DFT results

compound  space group  theory  result
Ge$_{5}$NbSiTi$_{2}$  C2  MACE-MPA-0 (machine-learned potential)  cell volume V (Z = 2) 284.8 Å³
CaHF  P-62m  DFT (r2SCAN)  volume of the conventional unit cell 111.3 Å³; number of formula units Z 3